DFT results

- cubic AgCu₃O₂ [I4₁32], temperature: 600, bands: hse06, carriers: electrons, doping: 19: AMSET without the carriers' screening of phonons (r2SCAN's bands fitted to HSE06's, with spin-orbit coupling) μ_e (AMSET, 600 K) 25 cm² V⁻¹ s⁻¹, electron drift mobility along the second-best axis at T = 600 K from AMSET 25 cm² V⁻¹ s⁻¹, relative contribution of polar optical phonons to electron scattering in the pure crystal at 600 K 78 %, Fröhlich scattering rate for electrons in the pristine material at 600 K 65.6 per ps, electron mobility at n = 10¹⁹ cm⁻³ and 600 K (AMSET) 19 cm² V⁻¹ s⁻¹, electrical conductivity at an electron concentration of 10¹⁹ cm⁻³ and 600 K (AMSET) 30 S/cm
- monoclinic SrLaMgTaO₆ [Pc], at 300 K: DFT (r2SCAN) frequency below which phonons contribute 50% of κ_L 51 1/cm, frequency below which phonons contribute 90% of κ_L 193 1/cm
- monoclinic Rh₂IrZn [Cm]: DFT (r2SCAN) avg. Bader vol. (Rh) 14.3 Å³, avg. Bader vol. (Ir) 16.0 Å³, avg. Bader vol. (Zn) 10.4 Å³
- tetragonal AgIn₂AsSe₂ [I4̄m2]: r2SCAN+rVV10 convex hull distance ΔE_hull 15 meV atom⁻¹, cohesive energy 3.26 eV atom⁻¹, crystallographic density D_x 5.68 g/cc
- tetragonal TlNdMo₂O₈ [P4/nnc]: DFT (r2SCAN) G 29.0 GPa, Young modulus 73.5 GPa, negative ratio of transverse to axial strain 0.27, crystallographic density D_x 5.86 g/cc, inverse volume compressibility 51.3 GPa, Ranganathan–Ostoja-Starzewski anisotropy index 0.38
- triclinic Ba₂YAlSe₅ [P1̄], Ba vacancy (V_Ba), site 2i at 0.13 0.48 0.29, in the growth that favours it most: r2SCAN+rVV10 with HSE06 band edges (remark: further charges may be stable) formation energy with the Fermi level at midgap 1.13 eV
- rhombohedral AgReCl₆ [R3̄]: DFT (r2SCAN) product of resistivity and electron mean free path along the least favourable axis 68.9 ×10⁻¹⁶ Ω m², spin polarization of the current 100 %
- tetragonal CsCdBi [P4/nmm]: r2SCAN+rVV10 optical absorption per unit volume of a small spherical particle in water between 400 and 700 nm 11 μm²/μm³, optical absorption per unit volume of a small spherical particle in water between 700 and 1350 nm 2.2 μm²/μm³
- rhombohedral W₂Mn₃Si [R3̄m]: DFT (r2SCAN) closest Mn–Si contact distance 2.38 Å, closest W–Mn contact distance 2.79 Å
- Hf6CO2 [P-31m]: hybrid DFT (HSE06) lowest zone-center optical phonon frequency (negative if imaginary) 94.13 1/cm
- monoclinic yttrium niobate, Y self-interstitial (Yᵢ): r2SCAN with HSE06 band edges (remark: further charges may be stable) (−2/−3) charge transition level above the VBM 4.81 eV, (−2/−3) charge transition level below the CBM 0.43 eV
- tetragonal ZnBeGe₂N₄ [I4̄], Sb-on-Ge substitution (Sb_Ge), site 2d at 0 0.5 0.75, in equilibrium with the phases into which the crystal would decompose: r2SCAN with HSE06 band edges formation energy at the VBM for charge state +1 0.49 eV
- CoPt (001) on PbS (100): r2SCAN+rVV10 shortest interfacial contact distance 2.21 Å
- orthorhombic aluminum tetraoxycarbide [Cmc2₁], +0.5% uniaxial strain along [001]: DFT (r2SCAN) (remark: doubtful) hole effective mass m_h* harmonically averaged over directions 5.267 mₑ
- zinc-blende ZnPo: hybrid DFT (HSE06) (remark: without spin-orbit coupling) theoretical electronic band gap 0.47 eV
- monoclinic ordered Mg₀.₅Cd₀.₅Te₀.₂₅Se₀.₇₅ [C2]: r2SCAN+rVV10 convex hull distance ΔE_hull 49 meV atom⁻¹, cohesive energy 3.11 eV atom⁻¹, crystallographic density D_x 4.61 g/cc, formation energy per atom including spin-orbit coupling -0.995 eV atom⁻¹